{"formula": "C₁₅H₁₄N₄O₆", "sg": "P-1", "xc": "r2SCAN+rVV10", "computed E_gap [eV]": 1.52}